Calculated properties

According to DD-r²SCANH with spin-orbit coupling, Sn2TeCl2 [R-3m] has a difference between the lowest direct and fundamental band gaps (E_dir − Eg) in DD-r2SCANH of 0.00 eV.
At the DD-r²SCANH with spin-orbit coupling level, Li3(OH)2I [Pmmn] shows a difference between the lowest direct and fundamental band gaps (E_dir − Eg) in DD-r2SCANH of 0.00 eV.
At the DD-r²SCANH with spin-orbit coupling level, SrP2 [P2_1/c, no. 14] shows a difference between the lowest direct and fundamental band gaps (E_dir − Eg) in DD-r2SCANH of 0.26 eV.
At the DD-r²SCANH with spin-orbit coupling level, kyawthuite (BiSbO4) [C2/c] shows a difference between the lowest direct and fundamental band gaps (E_dir − Eg) in DD-r2SCANH of 0.09 eV.
According to DD-r²SCANH with spin-orbit coupling, VAgCl6 [R-3, no. 148] has a difference between the lowest direct and fundamental band gaps (E_dir − Eg) in DD-r2SCANH of 0.03 eV.
According to DD-r²SCANH, BeF6 [I4/mmm] has a difference between the lowest direct and fundamental band gaps (E_dir − Eg) in DD-r2SCANH of 0.68 eV.
According to DD-r²SCANH with spin-orbit coupling, barium calcium tungsten oxide (Ba2CaWO6) [I4/m, no. 87] has a difference between the lowest direct and fundamental band gaps (E_dir − Eg) in DD-r2SCANH of 0.02 eV.
According to DD-r²SCANH with spin-orbit coupling, lead(II) selenate (PbSeO4) [Pmn2_1, no. 31] has a difference between the lowest direct and fundamental band gaps (E_dir − Eg) in DD-r2SCANH of 0.02 eV.
At the DD-r²SCANH with spin-orbit coupling level, Cs2PtP2 [Cmcm] shows a difference between the lowest direct and fundamental band gaps (E_dir − Eg) in DD-r2SCANH of 0.19 eV.
At the DD-r²SCANH with spin-orbit coupling level, Zr2N2ICl [R3m, no. 160] shows a difference between the lowest direct and fundamental band gaps (E_dir − Eg) in DD-r2SCANH of 1.22 eV.
At the DD-r²SCANH with spin-orbit coupling level, MgSn(BO3)2 [R-3] shows a difference between the lowest direct and fundamental band gaps (E_dir − Eg) in DD-r2SCANH of 0.09 eV.
At the DD-r²SCANH with spin-orbit coupling level, strontium nitride iodide (Sr2NI) [R-3m, no. 166] shows a difference between the lowest direct and fundamental band gaps (E_dir − Eg) in DD-r2SCANH of 0.00 eV.